Calculated properties

Calculations on n-type carriers in Ga₅As₂PS₃ (Pmm2) with HSE06 with spin–orbit coupling yield a Seebeck coefficient α for a doping density of 1e+18/cm³ at 600 K of -436 uV/K, a Seebeck coefficient α for a doping density of 1e+19/cm³ at 600 K of -251 uV/K and a Seebeck coefficient α for a doping density of 1e+20/cm³ at 600 K of -114 uV/K.
With HSE06 with spin–orbit coupling, we obtain for holes in C₅H₅N₂NaO₄ (P-1) a Seebeck coefficient α for a doping density of 1e+18/cm³ at 600 K of 706 uV/K, a Seebeck coefficient α for a doping density of 1e+19/cm³ at 600 K of 508 uV/K, a Seebeck coefficient α for a doping density of 1e+20/cm³ at 600 K of 310 uV/K and a Seebeck coefficient α for a doping density of 1e+21/cm³ at 600 K of 121 uV/K.
Calculations on holes in LaZr3F15 (R3m) with HSE06 with spin–orbit coupling (remark: The holes are so heavy that they may hop rather than move in bands, which the calculation assumes) yield a Seebeck coefficient α for a doping density of 1e+18/cm³ at 600 K of 814 uV/K, a Seebeck coefficient α for a doping density of 1e+19/cm³ at 600 K of 616 uV/K, a Seebeck coefficient α for a doping density of 1e+20/cm³ at 600 K of 417 uV/K and a Seebeck coefficient α for a doping density of 1e+21/cm³ at 600 K of 220 uV/K.
With HSE06 with spin–orbit coupling, we obtain for electrons in pseudowollastonite-type BaGeO3 (C2/c) a Seebeck coefficient α for a doping density of 1e+18/cm³ at 600 K of -481 uV/K, a Seebeck coefficient α for a doping density of 1e+19/cm³ at 600 K of -286 uV/K and a Seebeck coefficient α for a doping density of 1e+20/cm³ at 600 K of -116 uV/K.
Calculations on holes in anti-CdI2-type Ta₂C with HSE06 with spin–orbit coupling yield a Seebeck coefficient α for a doping density of 1e+18/cm³ at 600 K of -60 uV/K, a Seebeck coefficient α for a doping density of 1e+19/cm³ at 600 K of -60 uV/K, a Seebeck coefficient α for a doping density of 1e+20/cm³ at 600 K of -61 uV/K and a Seebeck coefficient α for a doping density of 1e+21/cm³ at 600 K of -55 uV/K.
Calculations on holes in BaSrCaSeO₆ (F-43m) with HSE06 with spin–orbit coupling yield a Seebeck coefficient α for a doping density of 1e+18/cm³ at 600 K of 821 uV/K, a Seebeck coefficient α for a doping density of 1e+19/cm³ at 600 K of 622 uV/K, a Seebeck coefficient α for a doping density of 1e+20/cm³ at 600 K of 424 uV/K and a Seebeck coefficient α for a doping density of 1e+21/cm³ at 600 K of 228 uV/K.
Calculations on n-type carriers in Ba₂ZnBiAs (P2₁/m) with HSE06 with spin–orbit coupling yield a Seebeck coefficient α for a doping density of 1e+18/cm³ at 600 K of -573 uV/K, a Seebeck coefficient α for a doping density of 1e+19/cm³ at 600 K of -456 uV/K, a Seebeck coefficient α for a doping density of 1e+20/cm³ at 600 K of -263 uV/K and a Seebeck coefficient α for a doping density of 1e+21/cm³ at 600 K of -96 uV/K.
With HSE06 with spin–orbit coupling, we obtain for n-type carriers in Ba₃Hf₂O₇ (I4/mmm) a Seebeck coefficient α for a doping density of 1e+18/cm³ at 600 K of -630 uV/K, a Seebeck coefficient α for a doping density of 1e+19/cm³ at 600 K of -433 uV/K, a Seebeck coefficient α for a doping density of 1e+20/cm³ at 600 K of -250 uV/K and a Seebeck coefficient α for a doping density of 1e+21/cm³ at 600 K of -98 uV/K.
Calculations on holes in PbC₄NH₅S₂ (P-1) with HSE06 with spin–orbit coupling yield a Seebeck coefficient α for a doping density of 1e+18/cm³ at 600 K of 677 uV/K, a Seebeck coefficient α for a doping density of 1e+19/cm³ at 600 K of 479 uV/K, a Seebeck coefficient α for a doping density of 1e+20/cm³ at 600 K of 283 uV/K and a Seebeck coefficient α for a doping density of 1e+21/cm³ at 600 K of 97 uV/K.
With HSE06 with spin–orbit coupling, we obtain for holes in CsClO₃ (R3m) a Seebeck coefficient α for a doping density of 1e+18/cm³ at 600 K of 755 uV/K, a Seebeck coefficient α for a doping density of 1e+19/cm³ at 600 K of 556 uV/K, a Seebeck coefficient α for a doping density of 1e+20/cm³ at 600 K of 359 uV/K and a Seebeck coefficient α for a doping density of 1e+21/cm³ at 600 K of 170 uV/K.
Calculations on n-type carriers in tetragonal TlSe (I4/mcm) with r2SCAN with spin–orbit coupling (remark: The undoped crystal's own electrons and holes change the coefficient by 10 μV/K or more up to 10¹⁸ per cm³ at 300 K, up to 10¹⁹ at 600 K and up to 10²⁰ at 900 K, and the second set's often at heavier doping and lower temperature too. Those values hang on the gap, and on giving electrons and holes the same relaxation time. r2SCAN usually makes a gap too narrow. HSE06 gives these bands a gap of 0.44 eV) yield a Seebeck coefficient α for a doping density of 1e+18/cm³ at 600 K of -127 uV/K, a Seebeck coefficient α for a doping density of 1e+19/cm³ at 600 K of -206 uV/K, a Seebeck coefficient α for a doping density of 1e+20/cm³ at 600 K of -153 uV/K and a Seebeck coefficient α for a doping density of 1e+21/cm³ at 600 K of -68 uV/K.
With r2SCAN with spin–orbit coupling, we obtain for electrons in La(SeO3)F (P21/m) a Seebeck coefficient α for a doping density of 1e+18/cm³ at 600 K of -756 uV/K, a Seebeck coefficient α for a doping density of 1e+19/cm³ at 600 K of -558 uV/K, a Seebeck coefficient α for a doping density of 1e+20/cm³ at 600 K of -361 uV/K and a Seebeck coefficient α for a doping density of 1e+21/cm³ at 600 K of -170 uV/K.